Simulation summary

Within r2SCAN+rVV10, GeSe5Sn4 (space group I4, #79) is found to have an upper limit on the depth of the polar energy well of 7.0 meV atom⁻¹ and a total-energy difference E(nonpolar reference) − E(polar) of 7.0 meV atom⁻¹.